HfInIr2 (Fm-3m, #225) by DFT-LDA → volume of the unit cell (16 atoms) 263.1 Å³, volume per atom 16.44 Å³
Hg3SeTe3Zn (Pm, #6) by r²SCAN+SOC → volume of the unit cell 255.2 Å³, number of formula units Z 1
R-Nb2O5 (C2/m) by r²SCAN+rVV10 → volume of the unit cell (Z = 2) 195.0 Å³
Ag2ClI (I-42d, #122) by r²SCAN+rVV10 → volume of the unit cell 479.4 Å³, number of formula units Z 4